Calculated properties

VFeCoSn (space group F-43m); PBEsol; conventional cell volume 207.6 Å³; number of formula units Z 4
Al₄As₆BGa (space group Cm); PBE; unit cell volume 526.6 Å³; number of formula units Z 2
Al₂GaP₃ (space group Cc); r2SCAN+D3(BJ); volume of the conventional unit cell 483.7 Å³; number of atoms in the cell 24
FeB-type lanthanum monosilicide; SevenNet-l3i5 (machine-learned potential); volume of the conventional unit cell 205.2 Å³; number of atoms in the cell 8
BeLiP (space group P4/nmm); r2SCAN; conventional cell volume (6 atoms) 78.30 Å³
Heusler InLuPt₂; r2SCAN; unit cell volume 297.4 Å³; number of atoms in the cell 16
FeO₃ (space group Pm-3m); r2SCAN; volume of the conventional unit cell 47.04 Å³; number of formula units Z 1
Cd₂GeO₄ (cadmium orthogermanate) (space group I-42m); MACE-MPA-0 (machine-learned potential); unit cell volume 238.3 Å³; number of formula units Z 2; volume per atom 17.02 Å³
rocksalt hafnium monocarbide (space group Fm-3m); rSCAN; unit cell volume (Z = 4) 99.92 Å³
InAlS3 (space group C2/m); optPBE-vdW; unit-cell volume (Z = 4) 484.5 Å³; volume per atom 24.23 Å³
GePtSi (space group F-43m); MACE-MPA-0 (machine-learned potential); cell volume 205.3 Å³; number of formula units Z 4; volume per atom 17.11 Å³
GaIn3N4 (space group P3m1); LDA; unit cell volume (8 atoms) 112.4 Å³; volume per atom 14.05 Å³
F₈MgNi₂ (space group I422); PBE+U; unit-cell volume (Z = 2) 255.6 Å³
Pt₂Re (space group Cmcm); optB86b-vdW; volume of the unit cell (12 atoms) 180.3 Å³
BiFrO₃ (space group R-3); r2SCAN; volume of the unit cell (hexagonal axes) 652.5 Å³; number of formula units Z 6
Heusler Cu₂InY; PBEsol; unit cell volume 279.7 Å³; number of formula units Z 4
IrTiV₂ (space group F-43m); PBEsol; unit cell volume 217.9 Å³; number of atoms in the cell 16
ordered Mg₀.₃₇₅Zn₀.₆₂₅O (space group Pm); SevenNet-0 (machine-learned potential); cell volume (16 atoms) 198.0 Å³
NaMnPO5 (space group P-1); r2SCAN; unit-cell volume (Z = 2) 165.3 Å³
AgHf₃ (space group Pm-3m); r2SCAN; volume of the conventional unit cell (Z = 1) 82.40 Å³; volume per atom 20.60 Å³
SSe₂Zn₃ (space group Imm2); Stillinger-Weber (force field); unit cell volume (Z = 2) 262.5 Å³
Ca₂O₈Zr₃ (space group C2/m); mBEEF; volume of the conventional unit cell (Z = 2) 377.4 Å³
Ca₂Fe₉Mg₂O₁₇ (space group P1); PBE+U; unit cell volume (30 atoms) 348.0 Å³; volume per atom 11.60 Å³
AgAlSc₂ (space group Fm-3m); r2SCAN; unit cell volume (Z = 4) 319.4 Å³
CaGe₂Pd₄ (space group P4₂/mnm); r2SCAN; unit cell volume (Z = 2) 240.4 Å³
InAlSbAs (space group R3m); PET-OMat-S (machine-learned potential); cell volume (hexagonal axes) 716.8 Å³; number of formula units Z 6
Ca₆K₂La₃Sr (space group I4mm); PBEsol; unit cell volume 1060 Å³; number of atoms in the cell 24
Bi₂CaHfO₆ (space group R3); PBEsol; volume of the conventional unit cell (hexagonal axes) 439.0 Å³; number of formula units Z 3
Mo₂Zr₃ (space group R-3m); HSE06; volume of the unit cell (hexagonal axes) 294.9 Å³; number of atoms in the cell 15; volume per atom 19.66 Å³
CdHfNa₂Se₂Te₂ (space group Fmm2); PBEsol; volume of the conventional unit cell (32 atoms) 1079 Å³; volume per atom 33.73 Å³
ScBiTe (space group P4/nmm); HSE06; volume of the unit cell 162.0 Å³; number of formula units Z 2
WMoO6 (space group Amm2); rev-vdW-DF2; cell volume V 203.7 Å³; number of formula units Z 2